First-principles data

r2SCAN with HSE06 band edges run on BiSrO2Br [Cmcm], F_O, in the growth that favours it most (remark: further charges may be stable) finished: formation energy in the +1 charge state with the Fermi level at the valence band maximum = -1.62 eV, formation energy in the 0 charge state with the Fermi level at the valence band maximum = 1.40 eV, formation energy in the -1 charge state with the Fermi level at the valence band maximum = 5.13 eV
r2SCAN with HSE06 band edges run on petedunnite (ZnCaSi2O6) [C2/c], N_O, site 8f at 0.15 0.02 0.01, in the growth that favours it most finished: formation energy in the +1 charge state with the Fermi level at the valence band maximum = 2.31 eV, formation energy in the 0 charge state with the Fermi level at the valence band maximum = 2.71 eV, formation energy in the -1 charge state with the Fermi level at the valence band maximum = 4.58 eV
r2SCAN+rVV10 with HSE06 band edges run on NbAu3Te4 [P-43m], Co_Nb, in the growth that favours it most finished: formation energy in the -3 charge state with the Fermi level at the valence band maximum = 3.96 eV, formation energy in the -4 charge state with the Fermi level at the valence band maximum = 5.68 eV
r2SCAN with HSE06 band edges run on TaLi5O5 [C2/m], O_i, in the growth that favours it most finished: formation energy in the +1 charge state with the Fermi level at the valence band maximum = 1.10 eV, formation energy in the 0 charge state with the Fermi level at the valence band maximum = 2.24 eV, formation energy in the -1 charge state with the Fermi level at the valence band maximum = 3.62 eV, formation energy in the -2 charge state with the Fermi level at the valence band maximum = 6.10 eV
r2SCAN with HSE06 band edges run on BaZn2O3 [Immm], Li on Zn's site, in the growth that favours it most (remark: further charges may be stable) finished: formation energy in the +1 charge state with the Fermi level at the valence band maximum = 1.40 eV, formation energy in the -1 charge state with the Fermi level at the valence band maximum = 1.31 eV
r2SCAN with HSE06 band edges run on Fr2ZrW3O12 [C2], Pm on Zr's site, in the growth that favours it most finished: formation energy in the +2 charge state with the Fermi level at the valence band maximum = -0.32 eV, formation energy in the +1 charge state with the Fermi level at the valence band maximum = 0.94 eV, formation energy in the -1 charge state with the Fermi level at the valence band maximum = 3.54 eV
r2SCAN with HSE06 band edges run on AgCuGa2Se4 [I-4], Ag vacancy, in the growth that favours it most finished: formation energy in the 0 charge state with the Fermi level at the valence band maximum = 0.50 eV, formation energy in the -1 charge state with the Fermi level at the valence band maximum = 0.55 eV
r2SCAN+rVV10 with HSE06 band edges run on αII-vanadium oxyphosphate, W_V, in the growth that favours it most (remark: further charges may be stable) finished: formation energy in the +1 charge state with the Fermi level at the valence band maximum = -1.87 eV
r2SCAN with HSE06 band edges run on Cu2CaS2 [P-3m1], Li_Ca, in the growth that favours it most finished: formation energy in the 0 charge state with the Fermi level at the valence band maximum = 0.52 eV, formation energy in the -1 charge state with the Fermi level at the valence band maximum = 0.58 eV
r2SCAN with HSE06 band edges run on BiYO3 [Pnma], Bi_Y, in the growth that favours it most (remark: further charges may be stable) finished: formation energy in the 0 charge state with the Fermi level at the valence band maximum = 0.38 eV
r2SCAN with HSE06 band edges run on MgCdSi2P4 [I-4], P vacancy, in the growth that favours it most finished: formation energy in the +3 charge state with the Fermi level at the valence band maximum = 0.94 eV, formation energy in the +2 charge state with the Fermi level at the valence band maximum = 1.24 eV, formation energy in the +1 charge state with the Fermi level at the valence band maximum = 1.58 eV, formation energy in the 0 charge state with the Fermi level at the valence band maximum = 2.60 eV, formation energy in the -1 charge state with the Fermi level at the valence band maximum = 4.05 eV, formation energy in the -2 charge state with the Fermi level at the valence band maximum = 6.44 eV
r2SCAN with HSE06 band edges run on BiYO4 [P2/c], Bi_i, in equilibrium with the phases into which the crystal would decompose (remark: further charges may be stable) finished: formation energy in the +5 charge state with the Fermi level at the valence band maximum = -3.08 eV, formation energy in the +4 charge state with the Fermi level at the valence band maximum = -1.75 eV, formation energy in the +2 charge state with the Fermi level at the valence band maximum = 1.58 eV, formation energy in the +1 charge state with the Fermi level at the valence band maximum = 3.42 eV
r2SCAN with HSE06 band edges run on Cs2SO4 (caesium sulphate) [Pnma], H_i, in the growth that favours it most finished: formation energy in the +1 charge state with the Fermi level at the valence band maximum = -1.62 eV, formation energy in the 0 charge state with the Fermi level at the valence band maximum = 3.36 eV, formation energy in the -1 charge state with the Fermi level at the valence band maximum = 6.46 eV
r2SCAN+rVV10 with HSE06 band edges run on BeZnTe2 [Pmn21], Ho_Zn, in the growth that favours it most (remark: further charges may be stable) finished: formation energy in the +1 charge state with the Fermi level at the valence band maximum = 1.15 eV, formation energy in the -1 charge state with the Fermi level at the valence band maximum = 5.05 eV, formation energy in the -2 charge state with the Fermi level at the valence band maximum = 7.51 eV, formation energy in the -3 charge state with the Fermi level at the valence band maximum = 10.67 eV
r2SCAN with HSE06 band edges run on sulvanite-type copper tantalum sulfide [P-43m], Ta_Cu, in the growth that favours it most finished: formation energy in the +1 charge state with the Fermi level at the valence band maximum = 2.09 eV, formation energy in the 0 charge state with the Fermi level at the valence band maximum = 3.50 eV, formation energy in the -1 charge state with the Fermi level at the valence band maximum = 6.00 eV, formation energy in the -2 charge state with the Fermi level at the valence band maximum = 9.38 eV
r2SCAN with HSE06 band edges run on In3AlN4 [Cm], Al vacancy, in equilibrium with the phases into which the crystal would decompose (remark: further charges may be stable) finished: formation energy in the +3 charge state with the Fermi level at the valence band maximum = 2.19 eV, formation energy in the +2 charge state with the Fermi level at the valence band maximum = 2.89 eV, formation energy in the +1 charge state with the Fermi level at the valence band maximum = 3.25 eV, formation energy in the -1 charge state with the Fermi level at the valence band maximum = 5.94 eV, formation energy in the -2 charge state with the Fermi level at the valence band maximum = 8.15 eV
r2SCAN with HSE06 band edges run on CdZn4Se5 [R3m], Zn on Cd's site, in the growth that favours it most (remark: Its formation energy is below zero at every Fermi level, so either the crystal takes up this defect in bulk, or a competing phase that would limit it isn't listed) finished: formation energy in the +1 charge state with the Fermi level at the valence band maximum = 0.11 eV, formation energy in the 0 charge state with the Fermi level at the valence band maximum = -0.20 eV
r2SCAN with HSE06 band edges run on BaHfB2O6 [R-3c], Hf_Ba, in the growth that favours it most finished: formation energy in the -4 charge state with the Fermi level at the valence band maximum = 27.74 eV
r2SCAN with HSE06 band edges run on CdCu2GeSe2S2 [C2], F_Se, in the growth that favours it most finished: formation energy in the +1 charge state with the Fermi level at the valence band maximum = 0.62 eV, formation energy in the -1 charge state with the Fermi level at the valence band maximum = 2.46 eV
r2SCAN with HSE06 band edges run on AlPd2Ti2Sb [I-42d], As_Sb, in the growth that favours it most finished: formation energy in the 0 charge state with the Fermi level at the valence band maximum = 1.40 eV
r2SCAN with HSE06 band edges run on KBH4 (potassium tetrahydroborate) [P42/nmc], V_H, in equilibrium with the phases into which the crystal would decompose finished: formation energy in the +1 charge state with the Fermi level at the valence band maximum = -1.96 eV, formation energy in the 0 charge state with the Fermi level at the valence band maximum = 1.29 eV, formation energy in the -1 charge state with the Fermi level at the valence band maximum = 7.53 eV
r2SCAN with HSE06 band edges run on AuAgBa4O6 [Cmcm], V_Au, in the growth that favours it most finished: formation energy in the -3 charge state with the Fermi level at the valence band maximum = 6.61 eV
r2SCAN with HSE06 band edges run on TiSrN2 [P4/nmm], O_N, site 2c at 0.25 0.25 0.68, in the growth that favours it most (remark: further charges may be stable) finished: formation energy in the +1 charge state with the Fermi level at the valence band maximum = -1.55 eV, formation energy in the 0 charge state with the Fermi level at the valence band maximum = 0.40 eV
r2SCAN with HSE06 band edges run on In2Sc4O9 [P-3c1], Cl_O, site 6f at 0.31 0 0.25, in the growth that favours it most finished: formation energy in the -1 charge state with the Fermi level at the valence band maximum = 8.37 eV
r2SCAN with HSE06 band edges run on CaV2O6 (calcium metavanadate) [C2/m], Li_Ca, in the growth that favours it most (remark: further charges may be stable) finished: formation energy in the 0 charge state with the Fermi level at the valence band maximum = 2.31 eV, formation energy in the -1 charge state with the Fermi level at the valence band maximum = 3.36 eV
r2SCAN with HSE06 band edges run on Ba2Ge [Pnma], Nd_Ba, site 4c at 0.15 0.25 0.58, in the growth that favours it most (remark: further charges may be stable) finished: formation energy in the +1 charge state with the Fermi level at the valence band maximum = -0.26 eV, formation energy in the 0 charge state with the Fermi level at the valence band maximum = 0.05 eV
r2SCAN+rVV10 with HSE06 band edges run on HgNa4P2 [R-3m], V_Na, site 6c at 0 0 0.4, in the growth that favours it most (remark: further charges may be stable) finished: formation energy in the 0 charge state with the Fermi level at the valence band maximum = 1.20 eV, formation energy in the -1 charge state with the Fermi level at the valence band maximum = 1.93 eV
r2SCAN with HSE06 band edges run on AlN (aluminium nitride), N_i, in the growth that favours it most finished: formation energy in the +3 charge state with the Fermi level at the valence band maximum = 2.97 eV, formation energy in the +2 charge state with the Fermi level at the valence band maximum = 3.02 eV, formation energy in the +1 charge state with the Fermi level at the valence band maximum = 3.56 eV, formation energy in the 0 charge state with the Fermi level at the valence band maximum = 5.91 eV, formation energy in the -1 charge state with the Fermi level at the valence band maximum = 8.72 eV, formation energy in the -2 charge state with the Fermi level at the valence band maximum = 14.79 eV
r2SCAN with HSE06 band edges run on Ca3AlN3 [P21/c], Fe on Al's site, in the growth that favours it most (remark: further charges may be stable) finished: formation energy in the -3 charge state with the Fermi level at the valence band maximum = 10.89 eV
r2SCAN with HSE06 band edges run on MgAgSb [I-4c2], Li on Mg's site, in the growth that favours it most finished: formation energy in the 0 charge state with the Fermi level at the valence band maximum = 0.25 eV, formation energy in the -1 charge state with the Fermi level at the valence band maximum = 0.25 eV
r2SCAN+rVV10 with HSE06 band edges run on Hg3Se2Cl2 [I213], Hg_Se, in the growth that favours it most finished: formation energy in the -4 charge state with the Fermi level at the valence band maximum = 12.34 eV
r2SCAN with HSE06 band edges run on VMgBiO5 [P21/c], Vac_Bi, in the growth that favours it most (remark: further charges may be stable) finished: formation energy in the -3 charge state with the Fermi level at the valence band maximum = 10.05 eV